Calculated properties

a film of orthorhombic HfGeTe4(010) on cubic Si(100), fit 3 was studied in r2SCAN+rVV10, where its separation work equals 0.806 J m⁻², its minimum atom–atom distance between film and substrate equals 2.50 Å and its interface dipole equals -0.476 eV.

Nb3Mo2Ru (P4/mmm, no. 123) was studied in r²SCAN, where its L* equals 84, its CIE 1976 a* coordinate equals -2, its b* (CIELAB color) equals 6 and its chroma C* equals 6.

Within r2SCAN+rVV10, C2H9NO6P2 (P-1, no. 2) is found to have a dE_g/dP of 122 meV/GPa, a calculated band-gap deformation potential dE_g/d ln V of -3.18 eV, a calculated rate of change of the minimum vertical gap with the natural logarithm of volume of -2.92 eV and a bulk modulus of elasticity of 26.0 GPa.

When unstrained AgGaO2 (β, Pna21) is measured, the band gap is 2.1 eV. Within DD-r2SCANH, α-AgGaO2 (R-3m) (+2% uniaxial strain along [11-20], other dimensions held) is found to have a calculated direct gap E_g,dir of 3.836 eV.

Within r²SCAN, SrCuAs2 (I4/mmm, no. 139) is found to have a reflectance at 450 nm of 34 %, a reflectance at 550 nm of 54 %, a reflectance at 633 nm of 67 % and a reflectance at 650 nm of 68 %.

Mg3In4Sn4 (C2/m, no. 12) was studied in r²SCAN, where its λ_dip (reflectance) equals 600 nm and its reflectivity at the dip equals 77 %.

Co(H2PO4)2·2H2O (P2_1/c, no. 14) was studied in r2SCAN+U+rVV10 shifted to the HSE06 gap, where its E_onset (direct absorption, α = 1/μm) equals 5.59 eV, its calculated absorption onset relative to the band gap equals 0.47 eV, its E_onset (direct absorption, α = 10/μm) equals 7.51 eV, its 589 nm absorption coefficient due to k-conserving transitions equals 0.00 per μm and its maximum theoretical PV efficiency for a 0.5-micrometer-thick absorber (direct absorption only) equals 0.0 %.

Within r²SCAN, TaZnAl (Imma) is found to have a distance between nearest zinc atoms of 2.48 Å, a Zn–Al nearest-neighbor distance of 2.51 Å and a Ta–Al nearest-neighbor distance of 2.93 Å.

Cu_Zn in Sr4Zn (I4/mmm, no. 139) (1 in 5) was studied in r2SCAN+SOC, where its electronic density of states near the Fermi level (within about 0.4 eV) equals 1.037 states/eV per atom.

TiSi(010)/Si(110) interface with Te substituted for Si (0.8×10¹⁴ per cm²) was studied in r²SCAN (remark: an idealized interface; this method failed its lab check), where its change in n-type Schottky barrier height (doped − undoped) equals -0.03 eV.

Within r2SCAN+rVV10, Cu3InTe4 (P-4m2) (remark: metallic, and in good metals electrons carry most of the heat) is found to have a ratio of bulk to shear moduli (K/G) of 4.01, a longitudinal sound velocity of 3.52 km s⁻¹, a v_t of 1.52 km s⁻¹, a mean sound speed of 1.72 km s⁻¹, a Debye temperature of 170 K and a glass limit of κ_lat of 0.40 W/mK.

GeN (Pnnm) was studied in r²SCAN, where its frequency of the lowest Γ-point optical mode (negative values denote imaginary frequencies) equals 69.26 cm^-1, its average electronic part of the relative permittivity equals 6.059 and its static refractive index n(0) averaged over directions equals 2.462.